DFT results

Calculations on CdIr₂Te₄ (#227) with r2SCAN+rVV10 yield a unit cell volume (Z = 8) of 1483 Å³.
With r2SCAN+rVV10, we obtain for Rb₂Zn₃SiP₄ (#21) a unit-cell volume (20 atoms) of 441.0 Å³.
With HSE, we obtain for AgBr₃ (#166) a unit cell volume (hexagonal axes) of 393.4 Å³ and a number of formula units Z of 3.
With revPBE+D3, we obtain for HgCl₂ (mercuric chloride) (#62) a volume of the conventional unit cell of 329.9 Å³ and a number of formula units Z of 4.